With LDA, we obtain for magnesium cyanamide in #166 a cell volume (hexagonal axes, Z = 3) of 127.7 Å³.

Calculations on scandium(III) telluride in #109 with MS1 yield a cell volume of 893.5 Å³ and a number of formula units Z of 4.

Calculations on PbSiC₂ in #122 with PBE yield a cell volume (16 atoms) of 224.2 Å³.

With PBEsol, we obtain for ZrV₂TaN₄ in #10 a cell volume (8 atoms) of 78.62 Å³.

With r²SCAN+rVV10, we obtain for LiIn₂AlCl₆ in #225 a cell volume (Z = 4) of 909.2 Å³ and a volume per atom of 22.73 Å³.

With r²SCAN, we obtain for Pb₃O₂Se in #8 a cell volume (24 atoms) of 663.6 Å³ and a volume per atom of 27.65 Å³.

Calculations on Mg₂NiCo₂Se₅ in #115 with r²SCAN yield a cell volume of 455.4 Å³ and a number of formula units Z of 2.

Calculations on Mn3Pd5Sn2 in R-3m with r²SCAN yield a cell volume (hexagonal axes, 60 atoms) of 963.6 Å³.